r2SCAN shifted to the HSE06 gap run on TbInO₃ in P6₃cm finished: refractive index for 589 nm light polarised normal to the c axis = 1.99, RI at 589 nm (along c) = 2.01
HSE06 hybrid DFT run on Ba3AlHO4 in Pnma finished: computed smallest direct gap = 5.31 eV, computed Eg^SOC = 5.31 eV
r2SCAN+rVV10 run on HgN₃ in P2₁/c, (1 0 0)-oriented surface finished: surface ionisation energy = 6.29 eV
r2SCAN meta-GGA run on Ta₂FeCo₃ in R-3m finished: density = 12.6 g/cc
DD-RSH-CAM run on AgInTeSe in Cc, Fe on In's site finished: (0/-) thermodynamic transition level above the valence band edge = 0.32 eV, (0/-) thermodynamic transition level below the conduction band edge = 0.90 eV
r2SCAN meta-GGA run on LaNi2Sn2 in P21/m, 119Sn Mössbauer spectrum finished: mean isomer shift δ with respect to CaSnO₃ or SnO₂ = 1.71 mm/s
r2SCAN meta-GGA run on Sc₂ZrN₃ in P-3m1 finished: absorption cross section per particle volume (C_abs/V) for a small sphere immersed in water, 400 to 700 nm = 14 μm²/μm³, absorption cross section per particle volume (C_abs/V) for a small sphere immersed in water, 700 to 1350 nm = 27 μm²/μm³
HSE06 hybrid DFT run on NaCd₂MoF₈ in Cmmm finished: computed smallest direct gap = 2.98 eV